crystal & space group & functional & remark & result \\
\hline
Cu$_2$CoScO$_5$ & Cc & r2SCAN+U & - & unit cell volume (Z = 4) 403.9 Å³; volume per atom 11.22 Å³ \\
Ag3In2Sn2 & C2/m & r2SCAN & - & conventional cell volume 324.9 Å³; number of formula units Z 2 \\
cubic antiperovskite Ca$_3$PN & - & r2SCAN+rVV10 & - & unit cell volume (Z = 1) 102.8 Å³ \\
LiLaO$_2$ & P2$_1$/c & PBEsol & - & unit cell volume 204.8 Å³; number of formula units Z 4 \\
Na$_2$CdS$_2$ & Ibam & r2SCAN & - & cell volume 473.0 Å³; number of formula units Z 4; volume per atom 23.65 Å³ \\
face-centered cubic Hf & - & PBE & - & unit cell volume 90.35 Å³; number of atoms in the cell 4; volume per atom 22.59 Å³ \\
Ir2CuAl & P4mm & HSE06 & - & volume of the conventional unit cell (Z = 1) 52.64 Å³; volume per atom 13.16 Å³ \\
CdInSeI & R3m & r2SCAN+rVV10 & - & cell volume V (hexagonal axes) 398.8 Å³; number of atoms in the cell 12 \\
TaPdSe$_5$ & Cmcm & r2SCAN+rVV10 & - & volume of the conventional unit cell 633.1 Å³; number of formula units Z 4 \\
ThSi2-type YSi2 & I41/amd & PET-MAD-S 1.6 (machine-learned potential) & - & conventional cell volume (Z = 4) 229.9 Å³; volume per atom 19.16 Å³ \\
Ba$_4$SiP & P4/mmm & LDA & - & volume of the conventional unit cell (Z = 1) 219.4 Å³ \\
ZrOs2Si2 & I4/mmm & r2SCAN & - & unit cell volume (Z = 2) 157.5 Å³ \\
OsTeSe & P2/m & SCAN+rVV10 & - & volume of the unit cell 123.3 Å³; number of atoms in the cell 6 \\
BaAgPSe$_4$ & I$\bar{4}$ & SevenNet-0 (machine-learned potential) & - & unit cell volume 465.0 Å³; number of formula units Z 2 \\
ZrTa$_5$Mo$_6$ & Immm & EAM (force field) & - & cell volume (Z = 2) 407.9 Å³ \\
KBiO2 & P63/mmc & SevenNet-l3i5 (machine-learned potential) & - & volume of the unit cell 170.2 Å³; number of atoms in the cell 8; volume per atom 21.27 Å³ \\
ZrSe$_2$ & I4$_1$/amd & PBE+D3(BJ) & - & unit cell volume 303.5 Å³; number of atoms in the cell 12; volume per atom 25.29 Å³ \\
Ca$_6$Al$_7$ & R$\bar{3}$m & r2SCAN & - & cell volume V (hexagonal axes, Z = 3) 953.2 Å³ \\
TiCrAs & P$\bar{6}$2m & PBEsol & - & conventional cell volume (Z = 3) 122.7 Å³; volume per atom 13.63 Å³ \\
C$_{14}$H$_{11}$BrO$_2$S & P2$_1$ & r2SCAN+rVV10 & - & unit-cell volume 603.2 Å³; number of atoms in the cell 58 \\
TiNbN2 & P-6m2 & SevenNet-0 (machine-learned potential) & - & volume of the conventional unit cell 41.96 Å³; number of formula units Z 1 \\
Na$_2$ZnSnSSe$_3$ & Cm & MS0 & - & volume of the conventional unit cell 404.3 Å³; number of atoms in the cell 16; volume per atom 25.27 Å³ \\
wurtzite ZnO & P63mc & LDA & - & unit cell volume 44.89 Å³; number of atoms in the cell 4 \\
LiBaBi & P63/mmc & PBEsol & - & cell volume V (6 atoms) 193.0 Å³; volume per atom 32.17 Å³ \\
NiAgCu$_2$ & P4/mmm & AM05 & - & unit cell volume (Z = 1) 49.14 Å³ \\
Zr$_2$Cu$_2$GeSiP$_2$ & P$\bar{4}$m2 & r2SCAN & - & cell volume V 123.6 Å³; number of formula units Z 1 \\
SnPSe$_3$ & P2$_1$/c & PET-OMAD-S (machine-learned potential) & - & unit cell volume (Z = 4) 488.8 Å³ \\
Sc$_2$Y$_3$AlN$_6$ & Cmmm & HSE06 & - & unit cell volume (Z = 2) 302.0 Å³; volume per atom 12.58 Å³ \\
Fe$_3$AlGe & R$\bar{3}$m & r2SCAN & doubtful & unit cell volume (hexagonal axes) 411.3 Å³; number of atoms in the cell 30 \\
BaHN & Cmcm & r2SCAN & - & cell volume (Z = 4) 218.6 Å³ \\
Y$_6$Rh$_2$Al$_5$InGe$_4$ & Amm2 & PET-OMAD-S (machine-learned potential) & - & unit cell volume 703.8 Å³; number of atoms in the cell 36 \\
TiTeF8 & P21/c & r2SCAN+rVV10 & - & unit-cell volume (Z = 4) 570.4 Å³ \\